At the DFT-PBEsol level, Al₅TaTi₄ (#123) shows a volume of the unit cell of 159.2 Å³ and a number of formula units Z of 1.
According to DFT-PBEsol, Si₃C₂ (#119) has a volume of the unit cell (20 atoms) of 231.2 Å³.
According to MS2, Al₂InScN₄ (#99) has a volume of the unit cell (8 atoms) of 82.55 Å³.
According to DFT-r2SCAN, Al₂₂Zn₇O₄₀ (#1) has a volume of the unit cell of 652.0 Å³ and a number of formula units Z of 1.
At the AM05 level, antiperovskite InSc₃C (#221) shows a volume of the unit cell of 91.51 Å³ and a number of formula units Z of 1.
According to rVV10, SnWS₄ (#8) has a volume of the unit cell (12 atoms) of 262.5 Å³.
According to WC, B1 HfC has a volume of the unit cell of 98.19 Å³ and a number of formula units Z of 4.
According to revPBE, Rh₂Ho (#227) has a volume of the unit cell (24 atoms) of 432.5 Å³.
At the DFT-r2SCAN level, Sr4Cu4SbAs3 (I4mm) shows a volume of the unit cell of 550.6 Å³ and a number of formula units Z of 2.
According to PET-OMat-S (machine-learned potential), Fe₅Hf₄Y (#123) has a volume of the unit cell (Z = 1) of 159.2 Å³.
At the DFT-r2SCAN level, AlGaNi₂Si (#156) shows a volume of the unit cell of 64.65 Å³ and a number of formula units Z of 1.
At the DFT-PBEsol level, CdZnMg₄Se₆ (#12) shows a volume of the unit cell of 487.3 Å³, a number of atoms in the cell of 24 and a volume per atom of 20.30 Å³.
According to DFT-r2SCAN, Nb₂Ta₂CN (#156) has a volume of the unit cell of 82.37 Å³ and a number of formula units Z of 1.
At the DFT-PBE level, CoCuSn2 (P-6m2) shows a volume of the unit cell (Z = 2) of 145.0 Å³.
At the GFN1-xTB (tight binding) level, B3 AgBr shows a volume of the unit cell of 253.0 Å³ and a number of atoms in the cell of 8.
At the r²SCAN+rVV10 level, InMgAgSe₃ (#20) shows a volume of the unit cell (Z = 4) of 648.7 Å³.